Calculated properties

TaW7 (Im-3m) / r²SCAN / equilibrium volume at room temperature: 16.16 Å^3/atom / mass density at room temperature: 18.85 g/cm3 / static bulk modulus: 306 GPa / inverse compressibility at 0 K: 304 GPa / inverse compressibility at room temperature: 302 GPa / heat capacity at constant pressure (T = 300 K): 192.8 J/(mol K)
YCu2Ge2 (I4/mmm, tetragonal) / r²SCAN / equilibrium volume at room temperature: 16.92 Å^3/atom / mass density at room temperature: 7.09 g/cm3 / static bulk modulus: 110 GPa / inverse compressibility at 0 K: 108 GPa / inverse compressibility at room temperature: 104 GPa / heat capacity at constant pressure (T = 300 K): 122.0 J/(mol K)